{"compound": "BeIn₂SiS₄", "space_group": "P2/c", "method": "DFT-HSE06", "theoretical band-gap energy [eV]": 2.2}
{"compound": "Li₄CuNpO₆", "space_group": "C2", "method": "r2SCAN shifted to the HSE06 gap", "refractive index at 589 nm at 32° to the c axis": 2.02, "b-axis refractive index at 589 nm": 2.13, "n(589 nm) at 16° from the a axis": 2.21}